DFT results

Calculations on Ca2CdSeO6 [Fm-3m] with HSE06 hybrid DFT yield a unit cell volume (40 atoms) of 489.3 Å³.
With r2SCAN+rVV10, we obtain for CePa3Se8 [R-3m, no. 166] a unit cell volume (hexagonal axes, Z = 3) of 969.5 Å³.